Calculated properties

## CsHgO (space group I4/mmm, no. 139)
r2SCAN+rVV10 results
unit cell volume (12 atoms): 367.4 Å³

## CsBiF4 (space group R-3m, no. 166)
LDA results
unit cell volume (hexagonal axes, Z = 3): 334.7 Å³
volume per atom: 18.59 Å³

## Sr2ZnAsSb (space group P21/m, no. 11)
PBEsol results
unit cell volume (10 atoms): 299.8 Å³
volume per atom: 29.98 Å³

## HfTa2W3C6 (space group P4mm, no. 99)
r²SCAN results
unit cell volume (Z = 1): 130.9 Å³